DFT results

cubic Ba3Rh4Sn4 (space group I-43m) | r2SCAN meta-GGA | electric field gradient (EFG) Vzz at tin nuclei -13.8 ×10²¹ V/m² | EFG asymmetry (Sn) 0.00